Computed values

Crystal & Space group & Theory & Result \\
\hline
ordered In$_{0.5}$Ga$_{0.5}$As$_{0.5}$Sb$_{0.5}$ & #160 & r²SCAN & volume of the conventional unit cell (hexagonal axes) 347.1 Å³; number of atoms in the cell 12 \\
HgIBr & Cm & r2SCAN+D4 & unit cell volume 223.7 Å³; number of formula units Z 2 \\
ZrMoSi & #139 & PBEsol & volume of the unit cell 201.4 Å³; number of formula units Z 4 \\
ZrAl$_2$Si & #119 & r²SCAN & conventional cell volume 131.4 Å³; number of formula units Z 2 \\
Hf2NbNiSi4 & Pm & PET-OMat-S (machine-learned potential) & volume of the unit cell (Z = 1) 125.0 Å³ \\
Ru$_3$B$_2$ & #194 & r²SCAN & volume of the conventional unit cell 108.6 Å³; number of atoms in the cell 10 \\
Ag$_3$Li$_2$Cd & #164 & PBEsol & unit cell volume (Z = 1) 97.33 Å³; volume per atom 16.22 Å³ \\
Sc$_3$HfZn$_8$ & #156 & r²SCAN & cell volume V 197.0 Å³; number of atoms in the cell 12; volume per atom 16.42 Å³ \\
Ba$_2$TaSnO$_6$ & #123 & r²SCAN & unit-cell volume 145.5 Å³; number of formula units Z 1 \\
La$_2$PdAs$_2$ & #194 & r2SCAN+rVV10 & unit cell volume 251.1 Å³; number of formula units Z 2 \\
TaV2Te6 & C2/m & r2SCAN+rVV10 & unit cell volume (Z = 2) 485.6 Å³; volume per atom 26.98 Å³ \\
Zr2InAl & P4/mmm & r²SCAN & unit-cell volume 82.37 Å³; number of formula units Z 1; volume per atom 20.59 Å³ \\
CuGaCr4O8 & F-43m & r2SCAN+U & unit cell volume 575.1 Å³; number of atoms in the cell 56; volume per atom 10.27 Å³ \\
K2CaC2O6 & R-3m & LDA & unit-cell volume (hexagonal axes, 33 atoms) 426.1 Å³ \\
ordered In$_{0.75}$Ga$_{0.25}$N & #115 & LDA & volume of the conventional unit cell 111.6 Å³; number of atoms in the cell 8 \\
LiInSeS & #24 & HSE06 & unit cell volume (16 atoms) 391.7 Å³; volume per atom 24.48 Å³ \\
ordered Sn$_{0.5}$Si$_{0.5}$O$_2$ & #216 & MACE-MPA-0 (machine-learned potential) & cell volume (24 atoms) 550.3 Å³ \\
TiZnIn$_2$ & #123 & WC & volume of the conventional unit cell (4 atoms) 73.07 Å³ \\
CaBr2Cl4 & P2/m & r²SCAN & unit cell volume 210.1 Å³; number of atoms in the cell 7 \\
In2AlNP2 & I-4m2 & r²SCAN & conventional cell volume 243.5 Å³; number of atoms in the cell 12 \\
YbAgSb & #216 & rMS-RPBEl & cell volume 303.9 Å³; number of formula units Z 4; volume per atom 25.32 Å³ \\
LaAl$_2$ & #65 & r²SCAN & cell volume (42 atoms) 1081 Å³ \\
GeO$_2$ & #194 & LDA & volume of the conventional unit cell (12 atoms) 252.1 Å³ \\
BiCu$_3$Co$_4$O$_{12}$ & #204 & r2SCAN+U+rVV10 & volume of the conventional unit cell (Z = 2) 363.6 Å³ \\